First-principles data

Task: estimate the r²SCAN result for YbSiF6 in R-3.
Answer: magnetic moment per atom 0.00 μB per atom